r²SCAN+rVV10 predicts that C6H14Ge3N2O6 [P21212, orthorhombic] has a conduction-band effective mass along a of 0.57 m0, a m_e* along b of 0.76 m0 and an effective mass of electrons along the crystallographic c axis of 28 m0. DFT (r2SCAN) predicts that a substitutionally disordered alloy of CuB0.5In0.5Se2 [I-42d, tetragonal] has an enthalpy of mixing of 53.1 meV atom⁻¹, a symmetric Margules parameter W of 0.849 eV per shared site, a calculated density of 5.76 g cm⁻³ and a volume expansion relative to Vegard's rule of 0.0 %. r²SCAN and r²SCAN+rVV10 predicts that HfP2S6 [R3, rhombohedral] has an ε_inf of 5.85, an ionic part of the relative permittivity of 3.07, a real part of the refractive index of 2.42, an optical birefringence of 0.467, a R (below E_g) of 0.172 and an α_el of 30.9 Å³ per formula unit. DFT (r2SCAN) predicts that Rh2Au3Zn4 [P-3m1] has a shear modulus G of 50.4 GPa, a Young modulus of 137 GPa, a ν of 0.36, a calculated density of 13.2 g cm⁻³, a bulk modulus of 159 GPa and a Ranganathan–Ostoja-Starzewski anisotropy index of 1.5. DFT (r2SCAN) predicts that Si at infinite dilution in B2 TaW (remark: it replaces W; with a chemical potential of -0.18 eV for the replaced atom) has an E_sol relative to the pure solute element of -0.68 eV. r²SCAN+rVV10 predicts that CsBaP [P63/mmc] has a cell volume per atom of 33.8 A^3/atom. r²SCAN+rVV10 shifted to the HSE06 gap gives Sr2SiSe4 [P21/m, monoclinic] a long-wavelength index of refraction of 2.31, an ε_inf of 5.34, an index of refraction n for 589 nm light of 2.42, an optical birefringence (λ → ∞) of 0.040, a birefringence at a wavelength of 589 nm of 0.040 and a V_d of 16. DFT (r2SCAN) predicts that SrPt2GeSb [P21/m, monoclinic] has an electronic density of states N(E_F) with SO coupling of 0.39 per eV per atom. DFT-PBEsol gives CoAl2SO8 [Cmmm, orthorhombic] (biaxially strained by -1.6% in the (001) plane) a cell volume per atom of 8.3 A^3/atom. a dielectric-dependent hybrid + spin-orbit coupling gives the Sr0.5Ba0.5TiO3/NaSb0.25Nb0.75O3 heterojunction, pseudomorphic on PbGeO3(001) a valence-band offset (Sr0.5Ba0.5TiO3 minus NaSb0.25Nb0.75O3) of 0.723 eV, a calculated energy gap of Sr0.5Ba0.5TiO3 of 3.304 eV and a calculated energy gap of NaSb0.25Nb0.75O3 of 3.966 eV. DFT (r2SCAN) predicts that PtAuAg2 [R3m, rhombohedral] has an enthalpy of formation of -0.03 eV atom⁻¹. hybrid DFT (HSE06) gives FrK5Cl6 [C2/m] a calculated smallest direct band-gap energy E_g,dir of 6.25 eV, a calculated band gap including spin-orbit coupling of 6.12 eV and a calculated SOC-corrected minimum direct gap of 6.12 eV.